{"compound": "GdCrON", "space_group": "Pca21", "method": "r2SCAN", "electron DOS effective mass [mₑ]": 2.5, "effective DOS N_c (T = 300 K) [cm⁻³]": 9.8e+19, "energy offset of the next same-spin conduction band [eV]": 0.14, "valence-band hole effective mass [mₑ]": 3.6, "m_h* (DOS) [mₑ]": 6.8, "effective valence band density of states (300 K) [cm⁻³]": 4.4e+20}
{"compound": "FrMnGaF6", "space_group": "Imma", "method": "r2SCAN+U", "electron DOS effective mass [mₑ]": 0.47, "effective DOS N_c (T = 300 K) [cm⁻³]": 8e+18, "energy offset of the next same-spin conduction band [eV]": 2.07, "valence-band hole effective mass [mₑ]": 49, "m_h* (DOS) [mₑ]": 21, "effective valence band density of states (300 K) [cm⁻³]": 2.4e+21}
{"compound": "Li2CaPbF8", "space_group": "I-4", "method": "r2SCAN", "electron DOS effective mass [mₑ]": 1.2, "effective DOS N_c (T = 300 K) [cm⁻³]": 3.2e+19, "valence-band hole effective mass [mₑ]": 8.6, "m_h* (DOS) [mₑ]": 19, "effective valence band density of states (300 K) [cm⁻³]": 2e+21, "energy spacing of the two uppermost valence bands [eV]": 0.00}
{"compound": "RbCa2Cl5", "space_group": "Immm", "method": "r2SCAN+rVV10", "electron DOS effective mass [mₑ]": 0.95, "effective DOS N_c (T = 300 K) [cm⁻³]": 2.3e+19, "energy separation between the two lowest conduction bands [eV]": 0.46, "valence-band hole effective mass [mₑ]": 8.6, "m_h* (DOS) [mₑ]": 10, "effective valence band density of states (300 K) [cm⁻³]": 7.9e+20}